At the r2SCAN with HSE06 band edges level, the GaN (000-1)–LaNi5 interface (remark: this method failed its lab check) shows an electron barrier of 1.34 eV and a hole barrier of 1.82 eV.

According to DFT-r2SCAN, the (100) surface of Cd4OS3 in Pmn21 (ending in Cd over 2 S, from the bulk band edges) has a surface ionization energy of 6.51 eV.